{"compound": "trigonal LaZnGa₂AlP₄O", "space_group": "#156", "method": "DFT (PBEsol)", "cell volume V (10 atoms) [Å³]": 194.7}
{"compound": "cubic Zr₃Ag", "space_group": "#221", "method": "EAM (force field)", "cell volume V [Å³]": 87.69, "number of atoms in the cell": 4, "volume per atom [Å³]": 21.92}
{"compound": "trigonal GaSbTeO₆", "space_group": "#149", "method": "MACE-MPA-0 (machine-learned potential)", "unit cell volume [Å³]": 138.6, "number of atoms in the cell": 9}
{"compound": "hexagonal Zr₅GeSb₃", "space_group": "#193", "method": "r2SCAN+rVV10", "unit-cell volume [Å³]": 377.8, "number of atoms in the cell": 18, "volume per atom [Å³]": 20.99}
{"compound": "La3NS3", "space_group": "Pnma", "method": "DFT (r2SCAN)", "cell volume V [Å³]": 680.4, "number of formula units Z": 4, "volume per atom [Å³]": 24.30}
{"compound": "ZnRh₂O₄ spinel", "method": "hybrid DFT (HSE06)", "volume of the unit cell (56 atoms) [Å³]": 613.8, "volume per atom [Å³]": 10.96}
{"compound": "tetragonal ZrSi₃C₄", "space_group": "#115", "method": "GFN1-xTB (tight binding)", "unit cell volume [Å³]": 100.3, "number of atoms in the cell": 8}
{"compound": "tetragonal RbMg₂AlSe₄", "space_group": "#121", "method": "DFT (r2SCAN)", "unit-cell volume [Å³]": 437.6, "number of formula units Z": 2}
{"compound": "stannite BeCu₂SnS₄", "method": "DFT (PBEsol)", "unit cell volume (16 atoms) [Å³]": 287.2, "volume per atom [Å³]": 17.95}
{"compound": "trigonal Na₃MgP", "space_group": "#164", "method": "DFT (r2SCAN)", "volume of the conventional unit cell [Å³]": 305.5, "number of atoms in the cell": 10}
{"compound": "monoclinic Cs₂TcF₇", "space_group": "#15", "method": "DFT (r2SCAN)", "unit cell volume [Å³]": 735.6, "number of atoms in the cell": 40, "volume per atom [Å³]": 18.39}
{"compound": "K5NpO5", "space_group": "C2", "method": "DFT (r2SCAN)", "unit cell volume (Z = 2) [Å³]": 438.7, "volume per atom [Å³]": 19.94}
{"compound": "hexagonal Hf₆CoGa₂", "space_group": "#189", "method": "DFT (r2SCAN)", "volume of the conventional unit cell [Å³]": 171.7, "number of formula units Z": 1, "volume per atom [Å³]": 19.08}
{"compound": "orthorhombic BaCaBi₂O₄I₂", "space_group": "#38", "method": "DFT (r2SCAN)", "volume of the conventional unit cell (20 atoms) [Å³]": 473.0}
{"compound": "orthorhombic Mg₂CrO₂(BO₃)", "space_group": "#55", "method": "r2SCAN+U", "volume of the conventional unit cell [Å³]": 335.9, "number of formula units Z": 4}
{"compound": "monoclinic Fe₂O(PO₄)", "space_group": "#15", "method": "r2SCAN+U", "unit-cell volume [Å³]": 359.7, "number of formula units Z": 4, "volume per atom [Å³]": 11.24}
{"compound": "cubic BiO₂", "space_group": "#216", "method": "DFT (r2SCAN)", "volume of the unit cell [Å³]": 1380, "number of atoms in the cell": 96}
{"compound": "tetragonal Mg₃Cu₂In", "space_group": "#123", "method": "DFT (r2SCAN)", "volume of the conventional unit cell (6 atoms) [Å³]": 106.3}
{"compound": "rhombohedral PdAg₄Cd₂In", "space_group": "#166", "method": "DFT (PBE)", "unit-cell volume (hexagonal axes) [Å³]": 453.8, "number of atoms in the cell": 24, "volume per atom [Å³]": 18.91}
{"compound": "fcc Ru", "method": "DFT (PBE)", "unit cell volume [Å³]": 55.90, "number of atoms in the cell": 4, "volume per atom [Å³]": 13.98}
{"compound": "orthorhombic BiCu₂SbSe₄", "space_group": "#31", "method": "r2SCAN+D4", "conventional cell volume (Z = 2) [Å³]": 385.1, "volume per atom [Å³]": 24.07}
{"compound": "orthorhombic ZrMn₂Fe₄Al₆", "space_group": "#71", "method": "DFT (PBE)", "unit cell volume [Å³]": 361.4, "number of atoms in the cell": 26}
{"compound": "orthorhombic Fr₂NpO₃", "space_group": "#36", "method": "r2SCAN+U", "unit cell volume (24 atoms) [Å³]": 604.3, "volume per atom [Å³]": 25.18}
{"compound": "orthorhombic Cs₂PtS₂", "space_group": "#71", "method": "r2SCAN+rVV10", "unit cell volume [Å³]": 283.9, "number of atoms in the cell": 10}